Calculated properties

- Ca<sub>2</sub>Pt<sub>2</sub>Zn<sub>3</sub> [C2/m]: r2SCAN meta-GGA interband ε2 (3 eV) 6.5, interband ε2 (5 eV) 5.6
- PdPtCu<sub>2</sub> [P4/mmm]: r2SCAN meta-GGA mean Bader charge (Pd) -0.24 e, mean Bader charge (Pt) -0.44 e, mean Bader charge (Cu) 0.34 e
- SrSnS2 [R-3m], on the lattice of SrPbS2: DFT (PBEsol) lowest optical phonon at the zone centre (negative if imaginary) 46.18 cm⁻¹
- NbNi<sub>2</sub>Cu [P4/mmm]: HISS lowest optical phonon at the zone centre (negative if imaginary) -82.83 cm⁻¹